{"formula": "CaCr2As2", "sg": "P-3m1", "xc": "HSE06", "remark": "not the ground state", "volume of the conventional unit cell [Å³]": 109.1, "number of formula units Z": 1}
{"formula": "Si3CGe2", "sg": "I-4m2", "xc": "SevenNet-0 (machine-learned potential)", "remark": "doubtful: it relaxed to a cell whose proportions differ from the given one's by over 8%", "volume of the conventional unit cell [Å³]": 201.7, "number of atoms in the cell": 12}